Simulation summary

- In3Ga4Sn (space group Pmmn): DFT-r2SCAN energy above hull 95 meV/atom, cohesive energy 2.63 eV/atom, states at Fermi level 0.44 per eV per atom, unenhanced Sommerfeld coefficient 8.24 mJ/(mol K²), density 6.71 g/cm³, formation energy with spin-orbit coupling 0.096 eV/atom
- ZrCu2Ge2 (space group I4/mmm): DFT-r2SCAN energy above hull 86 meV/atom, cohesive energy 4.57 eV/atom, states at Fermi level 0.31 per eV per atom, unenhanced Sommerfeld coefficient 3.70 mJ/(mol K²), density 7.84 g/cm³
- AgCrPuO6 (space group P-31c): r²SCAN+U energy above hull 208 meV/atom, states at Fermi level 0.29 per eV per atom, unenhanced Sommerfeld coefficient 6.12 mJ/(mol K²), density 7.39 g/cm³, states at Fermi level with spin-orbit coupling 0.29 per eV per atom
- PtTe2Br (space group C2/m): r²SCAN+rVV10 energy above hull 7 meV/atom, cohesive energy 3.59 eV/atom, states at Fermi level 0.03 per eV per atom, unenhanced Sommerfeld coefficient 0.28 mJ/(mol K²), density 7.98 g/cm³, formation energy with spin-orbit coupling -0.417 eV/atom
- CaFeCoB2 (space group I-4m2): DFT-r2SCAN energy above hull 94 meV/atom, cohesive energy 5.00 eV/atom, states at Fermi level 0.43 per eV per atom, unenhanced Sommerfeld coefficient 5.10 mJ/(mol K²), density 4.60 g/cm³
- NaAg2BiO4 (space group P4/nmm): DFT-r2SCAN energy above hull 46 meV/atom, cohesive energy 3.37 eV/atom, states at Fermi level 0.24 per eV per atom, unenhanced Sommerfeld coefficient 4.48 mJ/(mol K²), density 6.90 g/cm³, formation energy with spin-orbit coupling -0.771 eV/atom
- Y4RuIr3 (space group I4/mmm): DFT-r2SCAN energy above hull 20 meV/atom, cohesive energy 6.26 eV/atom, states at Fermi level 0.38 per eV per atom, unenhanced Sommerfeld coefficient 7.04 mJ/(mol K²), density 10.83 g/cm³, formation energy with spin-orbit coupling -0.725 eV/atom
- Rb2LiPuBr5 (space group Cmc21): r²SCAN+rVV10 energy above hull 14 meV/atom, cohesive energy 3.47 eV/atom, states at Fermi level 0.07 per eV per atom, unenhanced Sommerfeld coefficient 1.44 mJ/(mol K²), density 4.62 g/cm³, formation energy with spin-orbit coupling -1.833 eV/atom
- CuAuSe4 (space group P2/c): DFT-r2SCAN energy above hull 0.0 meV/atom, cohesive energy 3.02 eV/atom, states at Fermi level 0.018 per eV per atom, unenhanced Sommerfeld coefficient 0.24 mJ/(mol K²), density 7.22 g/cm³, formation energy with spin-orbit coupling -0.114 eV/atom
- YMgPdCu (space group F-43m): DFT-r2SCAN energy above hull 75 meV/atom, cohesive energy 3.93 eV/atom, states at Fermi level 0.62 per eV per atom, unenhanced Sommerfeld coefficient 5.88 mJ/(mol K²), density 6.31 g/cm³
- Ti5Bi2 (space group C2/m): DFT-r2SCAN energy above hull 48 meV/atom, cohesive energy 4.16 eV/atom, states at Fermi level 0.84 per eV per atom, unenhanced Sommerfeld coefficient 13.93 mJ/(mol K²), density 8.19 g/cm³, formation energy with spin-orbit coupling -0.132 eV/atom
- Sr2In3 (space group Fdd2): DFT-r2SCAN energy above hull 46 meV/atom, cohesive energy 2.71 eV/atom, states at Fermi level 0.44 per eV per atom, unenhanced Sommerfeld coefficient 5.15 mJ/(mol K²), density 5.39 g/cm³
- Pd3Ag (space group Pm-3m): DFT-r2SCAN energy above hull 10 meV/atom, cohesive energy 3.82 eV/atom, states at Fermi level 0.96 per eV per atom, unenhanced Sommerfeld coefficient 9.04 mJ/(mol K²), density 11.48 g/cm³
- Ni7Pt4Ge (space group Cm): DFT-r2SCAN energy above hull 77 meV/atom, cohesive energy 5.02 eV/atom, states at Fermi level 0.78 per eV per atom, unenhanced Sommerfeld coefficient 22.2 mJ/(mol K²), density 13.89 g/cm³, formation energy with spin-orbit coupling -0.088 eV/atom
- La5RuIn2 (space group Pbam): DFT-r2SCAN energy above hull 22 meV/atom, cohesive energy 4.33 eV/atom, states at Fermi level 0.91 per eV per atom, unenhanced Sommerfeld coefficient 17.20 mJ/(mol K²), density 6.64 g/cm³
- Ba2RuNbO6 (space group Fm-3m): DFT-r2SCAN energy above hull 11 meV/atom, cohesive energy 6.08 eV/atom, states at Fermi level 0.35 per eV per atom, unenhanced Sommerfeld coefficient 8.3 mJ/(mol K²), density 7.05 g/cm³